1. CsRb3F3 (Pm-3m): r2SCAN meta-GGA unit cell volume 204.0 Å³, number of formula units Z 1